With PBE0, we obtain for the Sn-Li pair (Sn_Hf–Li_i) in monoclinic HfO2 (P2_1/c, No. 14) a complex binding energy (positive if bound) for Sn_Hf^{×} + Li_i^{•} → (Sn_Hf–Li_i)^{•} of 0.21 eV and a complex binding energy (positive if bound) for Sn_Hf′′ + Li_i^{•} → (Sn_Hf–Li_i)′ of 0.73 eV.
Calculations on the B-Sc pair (B_Si–Sc_Si) in 4H-SiC with HSE06 yield a complex binding energy (positive if bound) for B_Si^{×} + Sc_Si^{×} → (B_Si–Sc_Si)^{×} of 1.14 eV, a complex binding energy (positive if bound) for B_Si′ + Sc_Si^{×} → (B_Si–Sc_Si)′ of 0.62 eV and a complex binding energy (positive if bound) for B_Si′ + Sc_Si′ → (B_Si–Sc_Si)′′ of -0.38 eV.